Ba<sub>2</sub>TaO<sub>4</sub> in I4/mmm was studied in DFT-r2SCAN, where its unit cell volume equals 224.1 Å³ and its number of formula units Z equals 2.

Ti<sub>3</sub>Pt<sub>3</sub>Ge<sub>2</sub>Si in Imm2 was studied in DFT-r2SCAN, where its conventional cell volume equals 311.6 Å³, its number of atoms in the cell equals 18 and its volume per atom equals 17.31 Å³.

Within DFT-r2SCAN, Ti<sub>3</sub>Pt in Pm-3n is found to have a cell volume V (8 atoms) of 126.7 Å³.

HfO<sub>2</sub> in Pa-3 was studied in optB88-vdW, where its unit-cell volume equals 136.6 Å³ and its number of atoms in the cell equals 12.

Ba<sub>2</sub>PbHf<sub>3</sub>O<sub>9</sub> in P4/mmm was studied in MACE-MPA-0 (machine-learned potential), where its cell volume V equals 220.6 Å³ and its number of atoms in the cell equals 15.

Within DFT-PBE, In<sub>2</sub>AlAs<sub>2</sub>Sb in Imm2 is found to have a unit-cell volume of 353.7 Å³ and a number of formula units Z of 2.

Within SevenNet-0+D3(BJ) (machine-learned potential), Cs<sub>3</sub>AgO in P6<sub>3</sub>/mmc is found to have a unit cell volume (Z = 2) of 368.1 Å³.

Within DFT (LDA), tetragonal BiOI in P4/nmm is found to have a volume of the unit cell (6 atoms) of 142.6 Å³.

ZrSi<sub>3</sub>C<sub>4</sub> in P3m1 was studied in GFN1-xTB (tight binding), where its unit-cell volume (8 atoms) equals 101.3 Å³ and its volume per atom equals 12.66 Å³.

Within PET-MAD-S 1.6 (machine-learned potential), AgPbBrCl<sub>2</sub> in Pm is found to have a unit cell volume (5 atoms) of 167.7 Å³.

Within vdW-DF-C09, InSbTe<sub>3</sub> in R3m is found to have a volume of the unit cell (hexagonal axes) of 467.0 Å³ and a number of formula units Z of 3.

Within DFT-r2SCAN, TiWC<sub>2</sub> in R-3m is found to have a conventional cell volume (hexagonal axes, 12 atoms) of 122.3 Å³ and a volume per atom of 10.19 Å³.

Within DFT-r2SCAN, DyCd5 in Cmmm is found to have a volume of the unit cell of 271.6 Å³, a number of formula units Z of 2 and a volume per atom of 22.63 Å³.

Within EAM (force field), WFe<sub>2</sub>Pt in I-4m2 is found to have a unit cell volume of 106.5 Å³ and a number of atoms in the cell of 8.

Within DFT-r2SCAN, AgAlS<sub>2</sub> in P3m1 is found to have a volume of the conventional unit cell (4 atoms) of 73.17 Å³.

Within DFT-r2SCAN, LaCoGe in P4/nmm is found to have a cell volume V (Z = 2) of 125.7 Å³ and a volume per atom of 20.95 Å³.

Y<sub>4</sub>CoNi<sub>3</sub>Sn<sub>2</sub> in Cm was studied in DFT-r2SCAN, where its conventional cell volume equals 402.9 Å³, its number of atoms in the cell equals 20 and its volume per atom equals 20.14 Å³.

CsFeO2 in P212121 was studied in DFT-HSE06, where its unit-cell volume equals 300.2 Å³, its number of formula units Z equals 4 and its volume per atom equals 18.76 Å³.

Within rev-vdW-DF2, Hf3TiBi2P2 in P3m1 is found to have a volume of the conventional unit cell of 166.6 Å³, a number of formula units Z of 1 and a volume per atom of 20.83 Å³.

inverse spinel Fe<sub>2</sub>TiO<sub>4</sub> in Imma was studied in PBE+U, where its volume of the conventional unit cell (Z = 4) equals 321.4 Å³ and its volume per atom equals 11.48 Å³.

LaHfN<sub>2</sub> in R-3m was studied in DFT-r2SCAN, where its volume of the unit cell (hexagonal axes) equals 171.7 Å³ and its number of atoms in the cell equals 12.

bcc Mg was studied in DFT-PBEsol, where its conventional cell volume (2 atoms) equals 44.92 Å³ and its volume per atom equals 22.46 Å³.

AgAuCuIn in P3m1 was studied in DFT-PBEsol, where its volume of the unit cell equals 67.47 Å³, its number of formula units Z equals 1 and its volume per atom equals 16.87 Å³.

Mg<sub>4</sub>Bi<sub>2</sub>AsPO<sub>12</sub> in Amm2 was studied in SOGGA, where its volume of the conventional unit cell (Z = 2) equals 505.5 Å³.

Within DFT-PBEsol, Ta<sub>3</sub>Ti<sub>2</sub>Ru<sub>7</sub> in P-3m1 is found to have a cell volume V (12 atoms) of 184.2 Å³.

Mg<sub>2</sub>AsSbO<sub>6</sub> in R-3 was studied in DFT-r2SCAN, where its cell volume V (hexagonal axes) equals 352.1 Å³, its number of atoms in the cell equals 30 and its volume per atom equals 11.74 Å³.

Mg<sub>2</sub>GeSiP<sub>4</sub> in I-4 was studied in DFT-PBEsol, where its cell volume V (16 atoms) equals 341.0 Å³ and its volume per atom equals 21.31 Å³.

Within DFT-r2SCAN, Sc<sub>4</sub>Sb<sub>2</sub>N in I4/mmm is found to have a unit cell volume (14 atoms) of 281.4 Å³.

Within DFT-PBEsol, GeSi<sub>2</sub> in I-4m2 is found to have a unit cell volume of 250.0 Å³, a number of atoms in the cell of 12 and a volume per atom of 20.83 Å³.

Ag<sub>3</sub>F<sub>4</sub> in I-42d was studied in DFT-r2SCAN, where its unit cell volume (Z = 4) equals 377.4 Å³ and its volume per atom equals 13.48 Å³.

HfNbRe2 in Fm-3m was studied in r2SCAN+rVV10, where its unit cell volume (16 atoms) equals 265.8 Å³.

Within HSE06+D3(BJ), cinnabar-type HgSe is found to have a unit cell volume (Z = 3) of 149.4 Å³.